First-principles data

| Formula | Space group | Method | Result |
|---|---|---|---|
| BiCs₂I₆Li | Fm-3m | HSE06 hybrid DFT | unit cell volume (Z = 4) 1779 Å³ |
| LLF | P2₁/c | r2SCAN meta-GGA | unit cell volume (24 atoms) 271.2 Å³ |
| Mg(OH)₂·H₂O | P1 | r²SCAN+rVV10 | unit cell volume (Z = 2) 125.9 Å³ |
| CdHfN₂ | R-3m | GAM | unit cell volume (hexagonal axes) 158.6 Å³; number of atoms in the cell 12 |